DFT results

1. hafnium molybdenum vanadium carbide (HfMo₂VC₄) in P4/mmm: PBEsol lowest optical phonon at the zone centre (negative if imaginary) 108.3 cm⁻¹
2. HfNb4 in R-3m: PET-OMAD-S (machine-learned potential) lowest optical phonon at the zone centre (negative if imaginary) 95.17 cm⁻¹
3. NaRbTeCl₆ in P312, -2.4% uniaxial strain along [1-100]: PBEsol lowest optical phonon at the zone centre (negative if imaginary) 17.71 cm⁻¹, mean electronic relative permittivity 2.897, long-wavelength refractive index (mean over directions) 1.702
4. Sc-Zr-Ru-Co compound ScZrRuCo in P4mm: r2SCAN lowest optical phonon at the zone centre (negative if imaginary) 121.6 cm⁻¹
5. Sc-Ni-Ga compound ScNi₄Ga in Cmmm: BEEF-vdW lowest optical phonon at the zone centre (negative if imaginary) 67.22 cm⁻¹
6. BeMg3S4 in I-42m: r2SCAN lowest optical phonon at the zone centre (negative if imaginary) 140.8 cm⁻¹
7. ZnK₂GeCl₆ in R3: r2SCAN lowest optical phonon at the zone centre (negative if imaginary) 32.70 cm⁻¹
8. Au-Cu-In compound AuCu₄In in P3m1: PBEsol lowest optical phonon at the zone centre (negative if imaginary) 47.71 cm⁻¹
9. SnZrSSe₃ in Cm: r2SCAN+D3(BJ) lowest optical phonon at the zone centre (negative if imaginary) 22.87 cm⁻¹
10. Ti-Pd compound TiPd₇ in Fm3̄m, +1.5% biaxial strain in the (001) plane: EAM (force field) lowest optical phonon at the zone centre (negative if imaginary) 65.42 cm⁻¹
11. Bi2STeI2 in P3m1: r2SCAN+D3(BJ) lowest optical phonon at the zone centre (negative if imaginary) 16.15 cm⁻¹
12. indium gallium sulfide (InGaS₃) in Cmc2₁: r2SCAN+D3(BJ) lowest optical phonon at the zone centre (negative if imaginary) 42.92 cm⁻¹
13. Au2AgSn in P4/mmm: MACE-MPA-0 (machine-learned potential) lowest optical phonon at the zone centre (negative if imaginary) 50.38 cm⁻¹
14. tantalum gallium carbide (Ta₂GaC) in R3m: PBEsol lowest optical phonon at the zone centre (negative if imaginary) 110.8 cm⁻¹
15. barium strontium niobium oxide (Ba₃SrNb₂O₉) in P3̄m1, +2.4% biaxial strain in the (0001) plane, other dimensions held: r2SCAN lowest optical phonon at the zone centre (negative if imaginary) -103.2 cm⁻¹, mean electronic relative permittivity 4.147, long-wavelength refractive index (mean over directions) 2.037, birefringence (extraordinary less ordinary index) -0.100
16. Cu2CdSiS2Se2 in Fmm2, at 2 GPa: SevenNet-l3i5 (machine-learned potential) lowest optical phonon at the zone centre (negative if imaginary) 43.99 cm⁻¹
17. Ga₂In₂As₃Sb in P3m1, +0.8% uniaxial strain along [1-100]: r2SCAN lowest optical phonon at the zone centre (negative if imaginary) 30.75 cm⁻¹
18. potassium magnesium copper sulfide (KMgCuS₂) in P2/c, at 4.5 GPa: PET-OMat-S+D3(BJ) (machine-learned potential) lowest optical phonon at the zone centre (negative if imaginary) 44.72 cm⁻¹
19. Ti-Ir compound Ti₂Ir in I4/mmm: MACE-MPA-0 (machine-learned potential) lowest optical phonon at the zone centre (negative if imaginary) 166.3 cm⁻¹
20. barium silver copper phosphide (Ba₂AgCuP₂) in P6̄m2: HSE06 lowest optical phonon at the zone centre (negative if imaginary) 69.95 cm⁻¹
21. Ta-Fe-Ni-Al compound TaFeNiAl in F4̄3m, on the lattice of TaFeIrAl: HSE06 lowest optical phonon at the zone centre (negative if imaginary) 169.2 cm⁻¹
22. calcium scandium oxide (Ca₂ScO₃) in Immm: HSE06 lowest optical phonon at the zone centre (negative if imaginary) 203.2 cm⁻¹
23. Cu2GeS2Te in Imm2, +1% uniaxial strain along [010]: SevenNet-l3i5 (machine-learned potential) lowest optical phonon at the zone centre (negative if imaginary) 64.53 cm⁻¹
24. LaPt5Al2 in I4/mmm: HSE06 lowest optical phonon at the zone centre (negative if imaginary) 66.12 cm⁻¹
25. ZnCu₂GeTe₄ in I4̄: PET-OMat-S (machine-learned potential) lowest optical phonon at the zone centre (negative if imaginary) 53.34 cm⁻¹
26. In₂CuAsTe₂ in I4̄m2: LDA+SOC lowest optical phonon at the zone centre (negative if imaginary) 42.41 cm⁻¹
27. strontium magnesium zinc nitride (Sr₂MgZnN) in P4/mmm: MACE-MPA-0 (machine-learned potential) lowest optical phonon at the zone centre (negative if imaginary) 61.04 cm⁻¹
28. MgZnCd2Te4 in Cm: r2SCAN lowest optical phonon at the zone centre (negative if imaginary) 31.51 cm⁻¹, mean electronic relative permittivity 6.854, long-wavelength refractive index (mean over directions) 2.618
29. Sr2ZrTiO6 in C2/m, +1.6% biaxial strain in the (001) plane: r2SCAN+D3(BJ)-ATM lowest optical phonon at the zone centre (negative if imaginary) 31.28 cm⁻¹, mean electronic relative permittivity 4.846, long-wavelength refractive index (mean over directions) 2.201
30. Sc₂MgGeO₆ in P3̄m1, +1.6% biaxial strain in the (0001) plane: SevenNet-l3i5 (machine-learned potential) lowest optical phonon at the zone centre (negative if imaginary) 58.40 cm⁻¹
31. La3Cd2 in I4/mmm: HSEsol lowest optical phonon at the zone centre (negative if imaginary) 45.03 cm⁻¹
32. Ti-Rh-Cu-Sn compound TiRhCuSn in F4̄3m: PET-OMat-S (machine-learned potential) lowest optical phonon at the zone centre (negative if imaginary) 100.6 cm⁻¹